Calculated properties

Crystal	Symmetry	System	Theory	Remark	Result
Nb₃InLiCl₉	P1̄, triclinic	-	DFT (r2SCAN)	-	stiffness matrix element C44 13.7 GPa; stiffness matrix element C55 11.8 GPa; stiffness matrix element C66 9.7 GPa; stiffness matrix element C14 -0.5 GPa; stiffness matrix element C15 1.4 GPa; stiffness matrix element C16 5.9 GPa
PuSr₂KO₆	P2₁/c, monoclinic	-	r2SCAN+U	-	energy above hull (E_hull) 0.0 meV per atom; theoretical density 5.64 g/cm3
GaNiCoFe	F4̄3m, cubic	-	DFT (r2SCAN)	-	partial DOS of Fe 3d states at EF per eV and Fe atom 0.58; partial DOS of Co 3d states at EF per eV and Co atom 0.16; partial DOS of Ni 3d states at EF per eV and Ni atom 0.61; partial DOS of Ga 4s states at EF per eV and Ga atom 0.041; partial DOS of Ga 4p states at EF per eV and Ga atom 0.24
Sr3YFe2O9	P-3m1	-	hybrid DFT (HSE06)	-	theoretical energy gap for one spin direction 2.48 eV
CaYCuTe3	P21/m	-	r2SCAN+SOC	The undoped crystal's own electrons and holes change the coefficient by 10 μV/K or more up to 10¹⁸ per cm³ at 600 K and up to 10¹⁹ at 900 K, and the second set's often at heavier doping and lower temperature too. Those values, of which some even have their sign reversed, hang on the gap, and on giving electrons and holes the same relaxation time. r2SCAN usually makes a gap too narrow. HSE06 gives these bands a gap of 0.92 eV	σ/τ (undoped, 300 K) 0.00011 ×10¹⁸ per Ω m s; σ/τ (undoped, 600 K) 0.043 ×10¹⁸ per Ω m s; σ/τ (undoped, 900 K) 0.38 ×10¹⁸ per Ω m s
Pb₂Mo	I4/mcm, tetragonal	-	PET-OMat-S (machine-learned potential)	-	G_Hill 44.82 GPa; polycrystalline Young's modulus (Hill) 115.5 GPa; C11 151.6 GPa; C12 46.05 GPa; C13 65.38 GPa; C33 170.3 GPa
RhAuCuZn	F-43m	neutral Zn vacancy, 32-atom cell	DFT (PBEsol)	-	DOS within ~0.4 eV of EF 0.483 states/eV per atom
CdLa₅Si₂	I4/mcm, tetragonal	-	DFT (r2SCAN)	-	5d-projected electron count per La site in the occupied bands 2.2; La 5d-band center vs. EF (occupied states) -1.30 eV; 4f-projected electron count per La site in the occupied bands 0.1; La 4f-band center vs. EF (occupied states) -1.05 eV; 4d-projected electron count per Cd site in the occupied bands 9.9; Cd 4d-band center vs. EF (occupied states) -8.66 eV
CuAu-type In₀.₅Ga₀.₅As	-	vacancy–Zn complex (Va(Ga)–Zn(Ga)), an ordered alloy	hybrid DFT (HSE06)	Zn_Ga–v_Ga(-1) can rearrange into a lower defect; Zn_Ga–v_Ga can rearrange into a lower defect; shallow levels aren't counted	highest stable q -1 e
BaAgInSe3	P21/m	-	r2SCAN+SOC	The undoped crystal's own electrons and holes change the coefficient by 10 μV/K or more up to 10¹⁸ per cm³ at 900 K, and the second set's often at heavier doping and lower temperature too. Those values hang on the gap, and on giving electrons and holes the same relaxation time. r2SCAN usually makes a gap too narrow. HSE06 gives these bands a gap of 1.30 eV	Seebeck coefficient along the most conductive principal axis at 600 K without doping -236 uV/K; Seebeck coefficient along the most conductive principal axis at 900 K without doping -148 uV/K; S (undoped, second-best conducting axis, 600 K) -775 uV/K; S (undoped, second-best conducting axis, 900 K) -563 uV/K; Seebeck coefficient α without doping (third most conductive axis, T = 600 K) -726 uV/K; Seebeck coefficient α without doping (third most conductive axis, T = 900 K) -480 uV/K
GaNi₇	Fm3̄m, cubic	-	DFT (r2SCAN)	-	shear modulus 92 GPa
Ga₄Si₃GeTe₄	Cm, monoclinic	-	rVV10	-	bulk modulus 34 GPa